Simulation summary

We ran r2SCAN+rVV10 on LuBi2O4Br (P4/mmm) (remark: without LO-TO splitting) and found that its ω_max(Γ) is 559 1/cm.